Computed values

| formula | space group | case | theory | result |
|---|---|---|---|---|
| intermetallic Cu2Au8In | C2/m | - | r2SCAN | elastic constant (C44) 26.8 GPa; elastic constant (C55) 13.6 GPa; elastic constant (C66) 33.4 GPa; elastic constant (C15) -8.5 GPa; elastic constant (C25) 5.0 GPa; elastic constant (C35) 1.8 GPa |
| Li7CoN4 | P42/nmc | - | HSE06 | theoretical band gap 1.75 eV |
| PbCu2TeSe2 | Cmc21 | - | r2SCAN+rVV10 | volume 25.6 Å³ per atom |
| Sn(SO3)2 | P21/c | - | r2SCAN | strongest infrared line 847 cm-1; strongest infrared line's intensity 1873 km/mol; total infrared intensity 6963 km/mol; highest polar longitudinal frequency 1048 cm-1 |
| TbAl4 | Imma | - | r2SCAN | nearest neighbours (Al–Al) 2.62 Å; nearest neighbours (Tb–Al) 3.07 Å |
| Sr2ZrO4 | Pbam | at 300 K | r2SCAN | lattice thermal conductivity (a) 5.1 W/(m K); lattice thermal conductivity (b) 5.4 W/(m K); lattice thermal conductivity (c) 9.2 W/(m K) |
| calcium tin hydride (Ca3SnH2) | Cmcm | - | HSE06 with spin–orbit coupling | undoped Seebeck coefficient with scattering by density of states (300 K) -615 μV/K; undoped Seebeck coefficient with scattering by density of states (600 K) -404 μV/K; undoped Seebeck coefficient with scattering by density of states (900 K) -312 μV/K |
| intermetallic TaCoGa | P-62m | - | r2SCAN | Curie temperature 244 K; mean field temperature 336 K; Curie Weiss temperature 307 K; magnon bandwidth 393 meV |
| La3Au7Ge4 | C2/m | (100) surface | r2SCAN | adsorption energy of whole NH3 in r2SCAN -0.94 eV |
| potassium sodium aluminum phosphide (K2NaAlP2) | Ibam | (0 1 1) surface, outermost layer P, subsurface K, from the bulk band edges | r2SCAN+rVV10 | surface electron affinity 1.75 eV |
| intermetallic Mg3NbAu4 | P4/mmm | - | HISS+SOC | theoretical band gap 0.00 eV |
| GeC | P42/mnm | - | LAK | theoretical band gap 2.92 eV |
| barium calcium silicide (BaCaSi) | P4/nmm | - | HSE06 | theoretical band gap 0.46 eV |
| lanthanum iron phosphide (LaFe2P2) | I4/mmm | - | r2SCAN | shear modulus 55.5 GPa; Young's modulus 140 GPa; Poisson ratio 0.26; density 6.14 g/cm³; hydrostatic bulk modulus 94.0 GPa; universal anisotropy index 0.47 |
| vanadium zinc nitride (V3ZnN) | Cmcm | - | r2SCAN | plasma frequency 2.07 eV; rms Fermi velocity 2.14 ×10⁵ m/s; resistivity times mean free path 32.1 ×10⁻¹⁶ Ω m²; lowest plasma frequency 1.26 eV; highest plasma frequency 2.44 eV; resistivity times mean free path along best axis 25.6 ×10⁻¹⁶ Ω m² |
| Rb4Mg3H10 | Cmce | - | r2SCAN shifted to the HSE06 gap | refractive index at 589 nm (along a) 1.74; refractive index at 589 nm (along b) 1.74; refractive index at 589 nm (along c) 1.75 |